{"formula": "Th-Pd compound ThPd5", "sg": "C2/m, monoclinic", "xc": "DFT (r2SCAN)", "cell volume V (Z = 2) [Å³]": 208.0}
{"formula": "RaFAt", "sg": "P4/nmm, tetragonal", "xc": "PET-MAD-S 1.6 (machine-learned potential)", "cell volume V (6 atoms) [Å³]": 209.7}
{"formula": "Cd4SnSe5", "sg": "R-3m", "xc": "PET-OMat-S (machine-learned potential)", "cell volume V (hexagonal axes) [Å³]": 736.6, "number of atoms in the cell": 30, "volume per atom [Å³]": 24.55}
{"formula": "CdZn3S3Se", "sg": "Pmm2, orthorhombic", "xc": "DFT (PBEsol)", "cell volume V [Å³]": 170.0, "number of formula units Z": 1, "volume per atom [Å³]": 21.25}
{"formula": "tantalum vanadium rhenium sulfide TaVReS6", "sg": "P1, triclinic", "xc": "r²SCAN+rVV10", "cell volume V [Å³]": 160.8, "number of formula units Z": 1}
{"formula": "barium copper silver arsenide Ba2CuAgAs2", "sg": "Amm2, orthorhombic", "xc": "DFT (r2SCAN)", "cell volume V (Z = 4) [Å³]": 747.0, "volume per atom [Å³]": 31.13}
{"formula": "zinc hafnium titanium nitride Zn2HfTiN4", "sg": "P3m1, trigonal", "xc": "DFT (r2SCAN)", "cell volume V [Å³]": 90.72, "number of atoms in the cell": 8}
{"formula": "CsYCdSe3", "sg": "Cmcm", "xc": "PET-OMat-S (machine-learned potential)", "cell volume V [Å³]": 791.0, "number of atoms in the cell": 24, "volume per atom [Å³]": 32.96}
{"formula": "Sc-Zr-Ti-Pb compound ScZr4TiPb4", "sg": "P4/m, tetragonal", "xc": "HISS+SOC", "cell volume V [Å³]": 230.2, "number of formula units Z": 1}
{"formula": "Sc-Hf compound Sc3Hf", "sg": "Immm, orthorhombic", "xc": "MACE-MPA-0 (machine-learned potential)", "cell volume V (8 atoms) [Å³]": 188.1, "volume per atom [Å³]": 23.51}
{"formula": "berndtite (SnS2)", "sg": "P-3m1, trigonal", "xc": "PBE+D3(BJ)", "cell volume V [Å³]": 67.55, "number of atoms in the cell": 3, "volume per atom [Å³]": 22.52}
{"formula": "potassium cobalt oxide KCoO2", "sg": "Pna21, orthorhombic", "xc": "r²SCAN+U", "cell volume V (16 atoms) [Å³]": 243.8}
{"formula": "palladium indium boride Pd15InB8", "sg": "Cm, monoclinic", "xc": "DFT (r2SCAN)", "cell volume V (48 atoms) [Å³]": 623.5}
{"formula": "Sr-Ag-Ga compound Sr2AgGa", "sg": "Amm2, orthorhombic", "xc": "DFT (r2SCAN)", "cell volume V (8 atoms) [Å³]": 253.0}
{"formula": "Mo-In compound Mo3In", "sg": "P4/mmm, tetragonal", "xc": "hybrid DFT (HSE06)", "cell volume V (4 atoms) [Å³]": 67.49, "volume per atom [Å³]": 16.87}
{"formula": "Hf-Ru-Ga compound HfRu2Ga", "sg": "P4/mmm, tetragonal", "xc": "DFT (PBEsol)", "cell volume V [Å³]": 59.52, "number of atoms in the cell": 4}